SnP₃ contact to SiGe(110)
functional: r2SCAN meta-GGA
interface energy per unit area: 0.68 J/m^2

Ba1 In2 Zn2 in I4/mmm
functional: r2SCAN meta-GGA
worst-axis resistivity scaling figure of merit ρ0 × λ: 17.7 ×10⁻¹⁶ Ω m²

Li2CoF5 in C2/c
functional: r2SCAN+U
volume: 10.2 Å3/atom

Ba2ZnN2 in I4/mmm, neutral Li interstitial, 25-atom cell
functional: r2SCAN meta-GGA
largest host-atom relaxation distance: 0.266 Å

rhombohedral NaInSe₂(10-14)/cubic GaAs(100) stack, fit 2
functional: r2SCAN+rVV10 with HSE06 band edges
valence-band edge of NaInSe₂ above that of GaAs: -1.40 eV
conduction-band edge of NaInSe₂ above that of GaAs: -0.921 eV

Ba2 Pt1 S3 in Immm
functional: r2SCAN+rVV10
CIELAB lightness L*: 55
CIE 1976 a* coordinate: 5
CIE 1976 b* coordinate: 9
CIELAB chroma C*: 10

Co2 Mg1 O8 V2 in C2/m
functional: r2SCAN+U
first-order pressure coefficient of the electronic gap: -20.7 meV/GPa
calculated band gap volume deformation potential: 2.77 eV
calculated dE_g^dir/d ln V: 2.38 eV
d ln M/d ln V: 0.06
bulk modulus under hydrostatic loading: 134 GPa

quadruple perovskite SrCu₃Ti₄O₁₂
functional: r2SCAN meta-GGA
spacing between the uppermost valence band and the next one of like spin: 0.00 eV

Pt1 Si1 Sm1 in I4₁md
functional: r2SCAN meta-GGA
electric field gradient (EFG) Vzz at silicon nuclei: 1.89 ×10²¹ V/m²
EFG asymmetry (Si): 0.41

Li2 N8 Sc2 Zr5 in P3m1
functional: DFT (PBEsol)
net magnetic moment μ: 0.00 μB/atom

Ga3 Ge2 Pt1 Y3 in P-62m
functional: r2SCAN meta-GGA
volume: 19.8 Å3/atom

CrMoSiO6 in P42nm, at 300 K
functional: r2SCAN+U
lattice thermal conductivity along the a axis: 31 W m⁻¹ K⁻¹
lattice thermal conductivity κl in the b direction: 31 W m⁻¹ K⁻¹
κL,c: 31 W m⁻¹ K⁻¹

I-42d ZnSnP2(110) on I-42d AgInS2(110)
functional: r2SCAN+rVV10
remark: not checked against measurements
valence-band edge of ZnSnP₂ above that of AgInS₂: 0.36 eV
conduction-band edge of ZnSnP₂ above that of AgInS₂: 0.86 eV

Ag1 La4 Mg1 in P4/mmm
functional: r2SCAN meta-GGA
volume: 32.5 Å3/atom

Al2 C1 O1 in Pna2₁, T = 600 K
functional: r2SCAN meta-GGA
lattice thermal conductivity along the a axis: 12 W m⁻¹ K⁻¹
lattice thermal conductivity κl in the b direction: 15 W m⁻¹ K⁻¹
κL,c: 16 W m⁻¹ K⁻¹

Bi3 La2 Mg1 Rh4 in P-4m2
functional: r2SCAN meta-GGA
mean imaginary part of the interband dielectric function from 800 to 2500 nm: 30

Pd2 Sr3 Zn9 in Immm
functional: r2SCAN meta-GGA
average Sr Bader charge: 1.33 e
average Pd Bader charge: -0.81 e
average Zn Bader charge: -0.26 e

Ca3 Ga4 Ge6 in C2/m
functional: HSE06 hybrid DFT
calculated electronic band gap: 0.00 eV

CaZnSi3O8 in P-1
functional: r2SCAN meta-GGA
highest polar longitudinal optical phonon frequency: 1216 cm^-1

Ba6 Ca7 in R-3m
functional: r2SCAN meta-GGA
remark: metallic, and in good metals electrons carry most of the heat
K/G: 1.62
longitudinal speed of sound: 3.02 km/s
speed of sound (transverse waves): 1.76 km/s
mean sound speed: 1.95 km/s
Debye temperature: 152 K
lower limit of lattice thermal conductivity: 0.25 W m⁻¹ K⁻¹

MgZrIrIn in F-43m
functional: DFT-LDA
single-crystal elastic constant C44: 102.5 GPa
ν_VRH: 0.339
longitudinal wave velocity of the polycrystalline aggregate: 4.698 km/s
speed of sound (shear waves, polycrystal): 2.318 km/s
Debye characteristic temperature from elastic data: 299.9 K

Al1 Sr1 in Cmcm
functional: r2SCAN meta-GGA
electric field gradient (EFG) Vzz at strontium nuclei: 0.28 ×10²¹ V/m²
EFG asymmetry (Sr): 0.30
Sr quadrupolar coupling magnitude: 2.03 MHz
max. NQR freq. (Sr): 0.336 MHz
electric field gradient (EFG) Vzz at aluminum nuclei: -1.56 ×10²¹ V/m²
EFG asymmetry (Al): 0.11

Ir1 La2 Te1 in R-3m
functional: HSE03
minimum optical phonon frequency ω_min at the Γ point (imaginary modes negative): 75.29 cm^-1

F-43m TiNiSn(110) on F-43m SiC(110)
functional: r2SCAN+rVV10
work of separation (WoS): 3.43 J/m^2
smallest cross-interface atomic separation: 2.20 Å
interface dipole Δ: -0.945 eV

MgHg2ZnSe4 in R3m
functional: HISS
conduction-band effective mass: 0.10 mₑ

Ba1 Pd5 Sb2 in Immm
functional: r2SCAN meta-GGA
unscreened plasma frequency: 3.27 eV
vF,rms: 4.27 ×10⁵ m/s
ρλ: 20.9 ×10⁻¹⁶ Ω m²
minimum plasma energy ħω_p: 2.59 eV
ħω_p (max): 3.90 eV
product of bulk resistivity and mean free path (ρ0λ) along the optimal axis: 14.4 ×10⁻¹⁶ Ω m²

Br3 In1 Mg1 in Pnma, (101) face, In termination above Br, In, 2 Br and Mg, from the bulk band edges
functional: HSE06 hybrid DFT
E_vac − E_VBM: 5.10 eV

Ba2 Ca1 Li2 N6 Si2 Sr1 in Cc
functional: HSE06 hybrid DFT
calculated electronic band gap: 2.94 eV

La2Mn3FeSi4 in P-4m2
functional: r2SCAN meta-GGA
volume: 17.9 Å3/atom

CaAgP in Pnma
functional: r2SCAN meta-GGA
conduction-band effective mass: 0.26 mₑ

YV2Fe10 in Immm
functional: r2SCAN + spin-orbit coupling
MAE per unit volume: 0.68 MJ/m³
magnetic anisotropy ΔE: 0.062 meV per magnetic atom
μ₀H_a: 1.3 T
dimensionless magnetic hardness (κ): 0.70
theoretical maximum energy product: 346 kJ/m³
net spin magnetization: 1.32 T
observed: YV2Fe10 (ThMn12 type, I4/mmm): saturation moment per atom 1.31 μB (4.2 K)

tetragonal In(110)/monoclinic HfS₃(001)
functional: r2SCAN+rVV10
smallest cross-interface atomic separation: 2.63 Å
interface dipole Δ: -0.915 eV